Calculations on In2P2S2Te5Se [P1, #1] (uniaxial strain ∥ [010]: +1%, transverse dimensions constant) with DD-RSH-CAM yield a theoretical electronic band gap of 1.57 eV.